Q: What does DD-r²SCANH with spin-orbit coupling give for orthorhombic Cu2SO4 (space group Fddd, no. 70)?
A: The calculated electronic band gap is 4.10 eV.

Task: estimate the TASK result for the (100) surface of BaMg2As2 (space group I4/mmm) (12.9 Å film).
Answer: calculated electronic band gap 1.62 eV

Q: What does DFT-HSE06 give for a random alloy of Hf(S1−xSex)2 (x = 0.7595) (space group P-3m1, no. 164)?
A: The calculated electronic band gap is 1.31 eV.

Q: What does DFT-HSE06 give for tetragonal BaAg2As2 (space group I4/mmm, no. 139)?
A: The calculated electronic band gap is 0.00 eV.

Task: estimate the DFT-HSE06 result for trigonal RbAl(SeO4)2 (space group P-3, no. 147).
Answer: calculated electronic band gap 5.86 eV

Task: estimate the DFT-r2SCAN result for tetragonal HfPt2Cu (space group P4/mmm, no. 123).
Answer: calculated electronic band gap 0.00 eV

Task: estimate the DFT-HSE06 result for rhombohedral CdMg6S7 (space group R3m, no. 160).
Answer: calculated electronic band gap 3.40 eV

Q: What does r²SCAN+rVV10 give for monoclinic ZnSnS (space group P21, no. 4)?
A: The calculated electronic band gap is 0.14 eV.

Q: What does DFT-HSE06 give for monoclinic MgZnHg4Se4Te2 (space group Cm, no. 8)?
A: The calculated electronic band gap is 0.71 eV.

Task: estimate the AM05 result for cubic K2Te (space group Fm-3m, no. 225).
Answer: calculated electronic band gap 2.28 eV

Q: What does rVV10 give for monoclinic C6H8Cl2N2Ni (space group P2/c, no. 13) (at 1.5 gigapascals)?
A: The calculated electronic band gap is 0.58 eV.

Task: estimate the DFT-r2SCAN result for orthorhombic Y2ReC2 (space group Pnma, no. 62).
Answer: calculated electronic band gap 0.00 eV

Task: estimate the DFT-HSE06 result for trigonal VPt2S3Se3 (space group P3m1, no. 156).
Answer: calculated electronic band gap 0.00 eV

Q: What does r²SCAN+rVV10 give for monoclinic BaPtAuSb2 (space group P21/m, no. 11)?
A: The calculated electronic band gap is 0.00 eV.

Q: What does DFT-HSE06 give for monoclinic RbAuI2Br (space group C2/m, no. 12)?
A: The calculated electronic band gap is 0.68 eV.

Task: estimate the DFT-HSE06 result for orthorhombic AgAu6Sb (space group Fmmm, no. 69).
Answer: calculated electronic band gap 0.00 eV

Task: estimate the DFT-HSE06 result for orthorhombic WPd3Rh5 (space group Imm2, no. 44).
Answer: calculated electronic band gap 0.00 eV

Q: What does DFT-r2SCAN give for monoclinic NbPd8Zn2 (space group C2/m, no. 12)?
A: The calculated electronic band gap is 0.00 eV.

Task: estimate the r²SCAN+rVV10 result for Ag2SnTe2S (space group Cmc21).
Answer: calculated electronic band gap 0.17 eV

Task: estimate the DFT-HSE06 result for tetragonal ThNi2Si2 (space group I4/mmm, no. 139).
Answer: calculated electronic band gap 0.00 eV

Task: estimate the DFT-PBEsol result for hexagonal CsBrF2 (space group P63/mmc, no. 194).
Answer: calculated electronic band gap 3.09 eV

Task: estimate the DFT-HSE06 result for triclinic Ca3(BO3)2 (space group P-1, no. 2).
Answer: calculated electronic band gap 5.84 eV

Task: estimate the rSCAN result for orthorhombic CuAg (space group Pmma, no. 51).
Answer: calculated electronic band gap 0.00 eV

Task: estimate the DFT-HSE06 result for orthorhombic SnP4O11 (space group Cmce, no. 64).
Answer: calculated electronic band gap 5.83 eV